With r2SCAN, we obtain for Re3TcC2 (space group #194) (rich: C) a surface energy of the most stable facet and termination in the C-rich limit of 3.63 J m⁻².